First-principles data

crystal & symmetry & system & method & remark & result \\
\hline
LiBaAs & P63/mmc & - & DFT (PBEsol) & - & lowest zone-centre optic mode frequency (negative when imaginary) 62.87 1/cm \\
cubic LiFe$_2$Si & Fm-3m, No. 225 & - & HSE06 hybrid DFT & doubtful & lowest zone-centre optic mode frequency (negative when imaginary) 118.3 1/cm \\
InGa3P2As2 & P3m1 & at 4 GPa & PET-MAD-S 1.6 (machine-learned potential) & - & lowest zone-centre optic mode frequency (negative when imaginary) 45.59 1/cm \\
monoclinic Ga$_2$AlB$_2$As$_5$ & Cm, No. 8 & - & DFT (PBEsol) & - & lowest zone-centre optic mode frequency (negative when imaginary) 60.69 1/cm \\
tetragonal SrCoRuGe$_2$ & I-4m2, No. 119 & - & DFT (PBEsol) & - & lowest zone-centre optic mode frequency (negative when imaginary) 131.8 1/cm; phonon-limited basal-plane resistivity at room temperature 36.61 uOhm cm; c-axis resistivity due to electron-phonon scattering at room temperature 15.24 uOhm cm; electron-phonon coupling strength λ 0.268; electron MFP at room temperature 7.501 nm \\
SnGe3C6 & I-4m2 & - & MACE-MPA-0 (machine-learned potential) & - & lowest zone-centre optic mode frequency (negative when imaginary) -105.2 1/cm \\
hexagonal VWSe$_2$Te$_2$ & P-6m2, No. 187 & - & rVV10 & - & lowest zone-centre optic mode frequency (negative when imaginary) 20.41 1/cm \\
orthorhombic LuPt & Cmcm, No. 63 & - & DFT (PBEsol) & - & lowest zone-centre optic mode frequency (negative when imaginary) 78.38 1/cm; electron-phonon coupling strength λ 0.325; electron MFP at room temperature 8.437 nm \\
cubic ZrTe$_2$ & Fd-3m, No. 227 & in the unit cell of TiTe$_2$ & r2SCAN meta-GGA & - & lowest zone-centre optic mode frequency (negative when imaginary) 64.90 1/cm \\
Ba2ZrPbO6 & I4/m & - & DFT-LDA & - & lowest zone-centre optic mode frequency (negative when imaginary) 27.02 1/cm; one-third of the trace of the high-frequency dielectric tensor 5.199; orientationally averaged refractive index in the long-wavelength limit 2.280; signed birefringence (n$_ε$ − n$_ω$) 0.021 \\
Pd3Ge & Pm-3m & - & DFT (PBEsol) & - & lowest zone-centre optic mode frequency (negative when imaginary) 76.36 1/cm \\
tetragonal CdNbNi$_2$ & P4/mmm, No. 123 & in the unit cell of CdNbPt$_2$ & r2SCAN meta-GGA & - & lowest zone-centre optic mode frequency (negative when imaginary) 60.55 1/cm \\
orthorhombic K$_3$F$_2$Br & Immm, No. 71 & uniaxially strained by +4.5% along [100], zero transverse strain & r2SCAN meta-GGA & - & lowest zone-centre optic mode frequency (negative when imaginary) 46.59 1/cm; one-third of the trace of the high-frequency dielectric tensor 2.113; orientationally averaged refractive index in the long-wavelength limit 1.454 \\
orthorhombic Zr$_2$AlIn & Pmmm, No. 47 & - & PET-OMAD-S (machine-learned potential) & - & lowest zone-centre optic mode frequency (negative when imaginary) 103.0 1/cm \\
TiZnCu2S2Se2 & Fmm2 & - & PET-OMat-S (machine-learned potential) & - & lowest zone-centre optic mode frequency (negative when imaginary) 61.28 1/cm \\
PbGe2SeTe2 & P3m1 & - & DFT-LDA & - & lowest zone-centre optic mode frequency (negative when imaginary) 50.89 1/cm \\